DFT results

According to r2SCAN+rVV10, a random alloy of V$_{0.367}$Al$_{0.633}$Sb (space group F$\bar{4}$3m) has an atomic volume of 30 Å3/atom.

According to r2SCAN+rVV10 with HSE06 band edges, the rock salt-type SrO (110)–Co (0001) interface has an n-type barrier height of 1.53 eV.

According to DFT-r2SCAN, EuLa$_{2}$S$_{4}$ (space group I$\bar{4}$2d) (at 600 K) has a 50% thermal conductivity accumulation frequency at 100 nm grain size of 42 cm-1 and a 90% thermal conductivity accumulation frequency at 100 nm grain size of 105 cm-1.

At the mBEEF level, Ir$_{7}$PdSi$_{4}$ (space group I$\bar{4}$2m) shows a formation energy per atom of -0.5 eV/atom.

At the SevenNet-l3i5 (machine-learned potential) level, Cl$_{6}$GaIn$_{2}$Rb (space group R3) (on the lattice of RbScIn2Cl6) (remark: without LO-TO splitting) shows a top zone-centre optical mode of 246 cm-1.

According to DFT-PBEsol, CaMnF4 (space group P21/c) has a mass per unit volume of 3.74 g/cm^3 and a ΔE vs. competing phases of 19 meV per atom.

At the r2SCAN+rVV10 level, S$_{4}$Se$_{2}$Ta$_{2}$V (space group R3m) shows an unsigned on-site spin magnetic moment (Ta, w/ SOC) of 0.28 Bohr magnetons, an unsigned on-site spin magnetic moment (V, w/ SOC) of 1.04 Bohr magnetons and a net spin magnetic moment including spin–orbit interaction of 2.24 μB per formula unit.

At the DFT-r2SCAN level, BaCuAl2 (space group R3m) shows a zz component of the Ba electric-field-gradient tensor in its principal axis system of -11.6 ×10²¹ V/m², a (V$_{xx}$ − V$_{yy}$)/V$_{zz}$ at the Ba site of 0.00, a modulus of the barium nuclear quadrupole coupling e²Qq/h of 66.2 MHz, a highest nuclear quadrupole resonance frequency of barium of 33.1 MHz, a zz component of the Cu electric-field-gradient tensor in its principal axis system of 2.93 ×10²¹ V/m² and a (V$_{xx}$ − V$_{yy}$)/V$_{zz}$ at the Cu site of 0.00.

According to r2SCAN + spin-orbit coupling, Ti6TaFe5 (space group Immm) has a magnetic hardness parameter κ of 2.12, an upper bound on (BH)_max of 15 kJ/m³ and a spin magnetization of 0.27 T.

At the DFT-PBEsol level, B20 AlPt (+2.4% uniaxial strain along [111]) shows a frequency of the lowest Γ-point optical mode (negative values denote imaginary frequencies) of 95.06 cm-1.

At the DFT-HSE06 level, AgCuSb$_{2}$Se$_{4}$ (space group C2) shows a calculated minimum direct band gap of 0.93 eV, a calculated band-gap energy (incl. SOC) of 0.25 eV and a calculated minimum direct band gap with spin-orbit coupling of 0.81 eV.

At the DFT-r2SCAN level, Pd$_{9}$Sb$_{3}$Y$_{2}$ (space group C2/c) shows an Y 4d projected DOS at the Fermi level (states/eV per Y atom) of 0.42, a Pd 4d projected DOS at the Fermi level (states/eV per Pd atom) of 0.25, a Sb 5s projected DOS at the Fermi level (states/eV per Sb atom) of 0.049 and a Sb 5p projected DOS at the Fermi level (states/eV per Sb atom) of 0.45.

According to r2SCAN+U, CaLa7Mn8O24 (space group Pm-3m) has a d(log moment)/d(log volume) of 0.27 and a bulk modulus −V(∂P/∂V) of 188 GPa.

According to WC, a (100)-oriented surface of CuNb$_{6}$Ni (space group I4/mmm) (9.3 Å film) has an average DOS within approximately ±0.2 eV of the Fermi level of 1.046 states/eV per atom.

At the DFT-r2SCAN level, Bi2GaO6 (space group P42/mnm) shows a mass per unit volume of 8.33 g/cm^3, a ΔE vs. competing phases of 95 meV per atom, a cohesive energy per atom of 3.94 eV/atom and a Fermi-level density of states of 0.27 per eV per atom.

According to DFT (LDA), In substituting for Sn in NiAs-type SnCu (space group P63/mmc) (6.25% In) has an average DOS within approximately ±0.4 eV of the Fermi level of 0.299 states/eV per atom.

At the r2SCAN+rVV10 with HSE06 band edges level, Sn-site In ($\mathrm{In_{Sn}}$) in alpha-SeSn (space group Pnma) shows a ZPL energy for electron capture by the 0 charge state of 0.72 eV, a lattice relaxation energy for electron capture by the 0 charge state of 0.24 eV, a ⟨ħω⟩ (e⁻ capture, initial q = 0) of 17 meV, a lower-bound Huang-Rhys factor for capture of an electron by the defect with charge 0 of 14.7, a classical barrier for nonradiative electron capture in the 0 charge state of 0.23 eV and a peak emission energy E$_{em}$ for electron capture at charge 0 (if radiative) of 0.47 eV.

According to a learned potential, quasi-harmonic to first order, on a structure that the potential relaxed and DFT didn't, Ba$_{3}$In$_{2}$O$_{6}$ (space group I4/mmm) has an orientationally averaged coefficient of linear thermal expansion α at 300 K from a machine-learned interatomic potential of 11.1 10⁻⁶/K, a MLIP-predicted mean CLTE, 300 K to 1000 K of 12.1 10⁻⁶/K, a mean Grüneisen constant at 300 K using a machine-learned force field of 1.65, a thermal pressure coefficient αK_T at 300 K (MLIP) of 3.46 MPa/K, an axial thermal expansivity along a at T = 300 K using a machine-learned force field of 8.5 10⁻⁶/K and a b-axis CTE at 300 K (ML potential) of 8.5 10⁻⁶/K.

At the DFT-HSE06 level, Cu-site Pt ($\mathrm{Pt_{Cu}}$) in CaCu$_{2}$Si (space group P6$_{3}$/mmc) (1 in 16) shows an average DOS within approximately ±0.4 eV of the Fermi level of 0.269 states/eV per atom.

At the DFT-HSE06 level, BaCaTiF7 (space group P21/c) shows a calculated minimum direct band gap of 3.45 eV.

According to DFT-r2SCAN, Pd$_{5}$Zr (space group Cmmm) has a formation energy per atom of -0.6 eV/atom.

At the DFT-PBEsol level, CaF$_{6}$Ge (space group R$\bar{3}$) (on the lattice of SrGeF6) (remark: without LO-TO splitting) shows a top zone-centre optical mode of 632 cm-1.

At the DFT-r2SCAN level, ZrPt3 on ZnO(000-1) shows a specific interface energy γ$_{i}$ of -0.10 J/m².

At the r2SCAN+rVV10 level, N$_{2}$ScZr (space group R$\bar{3}$m) shows a reflectance contrast between polarisations at 633 nm of 13 points.

According to r2SCAN+U shifted to the HSE06 gap, Ba$_{4}$FeO$_{9}$Rh$_{2}$ (space group P321) has an absorption threshold for vertical transitions at α = 10 μm⁻¹ of 1.94 eV and a η$_{max}$ of an ideal 0.5 μm thick solar cell (direct transitions only) of 25.9 %.

According to DFT-r2SCAN, Pr$_{3}$Pt$_{3}$Sb$_{4}$ (space group I$\bar{4}$3d) has a zz component of the Sb electric-field-gradient tensor in its principal axis system of -13.7 ×10²¹ V/m², a (V$_{xx}$ − V$_{yy}$)/V$_{zz}$ at the Sb site of 0.00, a modulus of the antimony nuclear quadrupole coupling e²Qq/h of 180 MHz and a highest nuclear quadrupole resonance frequency of antimony of 54.1 MHz.

At the r2SCAN+rVV10 shifted to the HSE06 gap level, CsCuLa$_{2}$S$_{4}$ (space group Cmcm) shows a calculated blueshift of the absorption onset from the bandgap of 1.23 eV, an absorption threshold for vertical transitions at α = 10 μm⁻¹ of 3.50 eV, an α$_{direct}$ at λ = 589 nm of 0.35 per μm and a η$_{max}$ of an ideal 0.5 μm thick solar cell (direct transitions only) of 7.9 %.

At the DFT-r2SCAN level, a (010)-oriented surface of Al$_{3}$AsGa$_{2}$Sb$_{4}$ (space group Cm) (6.4 Å film) shows a surface energy γ of 0.7 J/m².

At the r2SCAN+rVV10 level, AcKTe$_{4}$ (space group P4/nbm) shows a ⟨V$_{Bader}$⟩(K) of 22.3 Å^3, a ⟨V$_{Bader}$⟩(Ac) of 26.5 Å^3 and a ⟨V$_{Bader}$⟩(Te) of 43.5 Å^3.

According to r2SCAN+SOC, a (11$\bar{2}$0)-oriented surface of CaPt$_{4}$Sn$_{2}$Y (space group P$\bar{6}$m2) (4.5 Å film) (remark: doubtful: it includes the strain energy of another functional's geometry) has a surface energy γ of 1.1 J/m².

According to DFT (LDA), MnFePt4Ga2 (space group P4/mmm) has an incompressibility of 229 GPa.

According to r2SCAN+U, CuMgMn$_{3}$O$_{8}$ (space group Cm) has an electron band mass of 5.90 m₀.